At the DFT (r2SCAN) level, AgAsS2 in C2/c shows a modulus of rigidity of 10.1 GPa, an E of 26.5 GPa, a Poisson's ratio σ of 0.31, a density of 4.50 g/cm3, a bulk modulus of 20.9 GPa and a universal elastic anisotropy (AU) of 2.4. Measurements on AgAsS2 (smithite, C2/c) find a density of 4.9 g/cm³.
According to r2SCAN+rVV10 with HSE06 band edges, palladium(II) selenide (001) [P42/mbc]/InGaP2(100) [P-4m2] [zincblende (110)] has a VBM of PdSe relative to InGaP2 of -0.257 eV and a CBM of PdSe relative to InGaP2 of -1.13 eV.